Computed values

Sc3AsSe3 (space group Pm-3m, No. 221) by r2SCAN -> magnetization M 0.0 μB per atom
Li25Lu6Ir5 (space group P4/mmm, No. 123), wavelength: 633, thickness: 10 by r2SCAN -> ⟨σ_abs⟩/V over the 400–700 nm band for a small sphere in H₂O 55.7 μm² per μm³, ⟨σ_abs⟩/V over the 700–1350 nm band for a small sphere in H₂O 4.1 μm² per μm³, average interband ε_2 from 800 to 2500 nm 17.1